{"compound": "Th2Al3Si4", "space_group": "Cmce", "system": "(010) surface", "method": "RPBE", "remark": "on (010), next to Al and Th, at a higher saddle than the lowest, with the bond at 1.23 Å", "RPBE energy of the N2 dissociation transition state relative to the gas-phase molecule and clean surface [eV]": 1.158}